Calculated properties

Mg3InSn4 [Pmmm]
functional: PET-MAD-S 1.6 (machine-learned potential)
volume of the conventional unit cell (8 atoms): 191.8 Å³